crystal  symmetry  method  result
strontium gallium tin arsenide Sr2GaSnAs  P21/m  r²SCAN+rVV10  unit cell volume 311.6 Å³; number of formula units Z 2; volume per atom 31.16 Å³
Li2InICl2  I-42m  r²SCAN  cell volume V 643.9 Å³; number of formula units Z 4
AsSbSTe2  Cm  vdW-DF-C09  cell volume (Z = 4) 543.9 Å³
Ni5Pd  P4/mmm  r²SCAN  conventional cell volume 68.06 Å³; number of atoms in the cell 6; volume per atom 11.34 Å³
CuGa3As2Te2  Fmm2  HSE06+D3  unit cell volume 773.4 Å³; number of atoms in the cell 32
Nd2ScCrO6  P21/c  r²SCAN+U  unit-cell volume (Z = 2) 245.2 Å³
Hf-Mo-Tc compound Hf2MoTc3  R-3m  r²SCAN  volume of the conventional unit cell (hexagonal axes, 18 atoms) 306.2 Å³; volume per atom 17.01 Å³
zinc molybdenum fluoride ZnMoF6  R-3  r²SCAN+U  volume of the conventional unit cell (hexagonal axes, 24 atoms) 315.4 Å³; volume per atom 13.14 Å³
Zr3Ti2Mn3  R3m  r²SCAN  cell volume (hexagonal axes) 1311 Å³; number of formula units Z 9
Cu-Rh-Pt compound CuRh2Pt  I-4m2  r²SCAN  cell volume (Z = 2) 109.0 Å³
uranium iridium oxide UIrO6  R-3  r²SCAN+U  conventional cell volume (hexagonal axes, Z = 3) 344.6 Å³
V-Ir compound VIr3  Pm-3m  GGA-PBEsol  unit cell volume 54.71 Å³; number of atoms in the cell 4
calcium copper platinum nitride Ca2CuPtN  P4/mmm  PET-OMat-S (machine-learned potential)  unit-cell volume (Z = 1) 90.14 Å³
potassium palladium platinum arsenide K4PdPtAs2  C2/m  r²SCAN+rVV10  unit cell volume 430.1 Å³; number of formula units Z 2; volume per atom 26.88 Å³
yttrium zinc antimonide Y2ZnSb4  P-4m2  PET-OMAD-S (machine-learned potential)  volume of the unit cell 177.2 Å³; number of formula units Z 1
silver scandium indium selenide Ag3Sc2InSe6  C2/m  PET-OMat-S (machine-learned potential)  unit-cell volume (24 atoms) 664.9 Å³